Calculations on cubic NiAlGe (nickel aluminum germanide) (F4̄3m, no. 216) with N12 yield a conventional cell volume of 171.1 Å³, a number of atoms in the cell of 12 and a volume per atom of 14.25 Å³.
Calculations on BiCu6O8Br (Fm-3m) with r²SCAN yield a cell volume V (64 atoms) of 789.1 Å³ and a volume per atom of 12.33 Å³.